| Crystal | Symmetry | Theory | C_v(50 K) [J/(mol K)] | C_v(100 K) [J/(mol K)] | C_v(200 K) [J/(mol K)] | C_v(298 K) [J/(mol K)] | C_v(600 K) [J/(mol K)] | C_v(1000 K) [J/(mol K)] |
|---|---|---|---|---|---|---|---|---|
| β-mercury tetraborate (HgB4O7) | - | r2SCAN | 23 | 48 | 103 | 154 | 240 | 275 |
| rhombohedral Ba2CuO2Cl | R-3m, no. 166 | r2SCAN | 52.8 | 91.2 | 121.8 | 133.8 | 145.2 | 148.2 |
| Li4TiO4 | Cmcm | r2SCAN | 9.0 | 43.2 | 116.1 | 158.4 | 203.4 | 216.9 |
| 6H-perovskite Ba3NiIr2O9 | - | r2SCAN+U | 75 | 164 | 264 | 310 | 356 | 368 |
| hexagonal antiperovskite Ba3SbN | - | r2SCAN+rVV10 | 67.0 | 95.5 | 113.5 | 119.0 | 123.0 | 124.0 |
| trigonal Nd2TeS2 | P-3m1, no. 164 | r2SCAN+rVV10 | 46.5 | 83.0 | 110.0 | 117.5 | 123.0 | 124.0 |
| orthorhombic BiAl2SbO8 | Cmmm, no. 65 | r2SCAN | 19 | 65 | 156 | 211 | 271 | 289 |
| K4SnTe2Se2 | Pnma | r2SCAN+rVV10 | 121.5 | 183.6 | 212.4 | 218.7 | 223.2 | 224.1 |
| tetragonal titanium iron platinum antimonide (Ti2FePtSb2) | I-42d, no. 122 | r2SCAN | 31.8 | 83.4 | 126.0 | 138.0 | 146.4 | 148.8 |
| orthorhombic calcium aluminum chromium oxide (Ca2AlCrO5) | Ima2, no. 46 | r2SCAN+U | 15.3 | 60.3 | 130.5 | 167.4 | 206.1 | 217.8 |
| rhombohedral Ge2O3 | R-3, no. 148 | r2SCAN+rVV10 | 11.5 | 33.5 | 70.5 | 92.0 | 114.5 | 121.0 |
| monoclinic barium europium niobium oxide (Ba2EuNbO6) | C2/c, no. 15 | r2SCAN | 58 | 119 | 183 | 212 | 238 | 245 |
| monoclinic silver copper fluoride (Ag2CuF6) | P2_1/c, no. 14 | r2SCAN | 51.3 | 112.5 | 175.5 | 198.9 | 217.8 | 222.3 |
| trigonal BiGeSbO6 | P-31c, no. 163 | r2SCAN | 29.7 | 67.5 | 130.5 | 167.4 | 207.0 | 217.8 |
| InSbTe2 | R3m | r2SCAN+rVV10 | 68.0 | 89.6 | 97.2 | 98.4 | 99.6 | 99.6 |
| C12H12N2O6 | P-1 | r2SCAN+rVV10 | 77 | 138 | 218 | 298 | 496 | 627 |